Q: What does r2SCAN give for Li4(O2)9 [P21/c, #14]?
A: The constant-volume heat capacity at 50 K is 183 J/(mol K), the constant-volume heat capacity at 100 K is 301 J/(mol K), the constant-volume heat capacity at 200 K is 400 J/(mol K), the constant-volume heat capacity at 298 K is 440 J/(mol K), the constant-volume heat capacity at 600 K is 497 J/(mol K) and the constant-volume heat capacity at 1000 K is 526 J/(mol K).

Task: estimate the r2SCAN result for the Ga-Al compound Ga6Al [P4/nbm, #125].
Answer: E_above_hull 148 meV atom⁻¹, cohesive energy per atom 2.80 eV/atom, Fermi-level density of states 0.41 per eV per atom, band value of the electronic specific heat coefficient 6.79 mJ/(mol K²) and crystallographic density D_x 5.57 g/cm³